When VAl (P21/m) is calculated with r2SCAN, the unit cell volume (Z = 2) is 56.28 Å³.

When BiSc3S2Te4 (#160) is calculated with r2SCAN+D3(BJ), the unit cell volume (hexagonal axes) is 844.5 Å³ and the number of formula units Z is 3.

We ran r2SCAN+U on AlVO3 (C2/c) and found that its unit cell volume (40 atoms) is 413.6 Å³ and its volume per atom is 10.34 Å³.

When FeV2O5 (P1) is calculated with r2SCAN+U, the unit cell volume (Z = 2) is 162.1 Å³ and the volume per atom is 10.13 Å³.

When Cu4TiTe3S (Cm) is calculated with r2SCAN, the unit cell volume (18 atoms) is 395.9 Å³.

We ran r2SCAN on ErZnIn (#186) and found that its unit cell volume (Z = 2) is 131.6 Å³.

When ordered Zn0.375Cd0.625S (#6) is calculated with Stillinger-Weber (force field), the unit cell volume (16 atoms) is 365.2 Å³.

We ran HISS on CdGa4P4Se (R3m) and found that its unit cell volume (hexagonal axes, Z = 3) is 640.9 Å³.

When Ag2ZnF5 (#63) is calculated with r2SCAN, the unit cell volume (32 atoms) is 495.4 Å³.

When RbKOsO2F4 (#8) is calculated with SevenNet-l3i5 (machine-learned potential), the unit cell volume (Z = 2) is 295.7 Å³.

When Li3MnCuP2 (#129) is calculated with r2SCAN, the unit cell volume (14 atoms) is 195.7 Å³.

When Magnéli phase Ti5O9 is calculated with r2SCAN+U, the unit cell volume is 299.6 Å³ and the number of formula units Z is 2.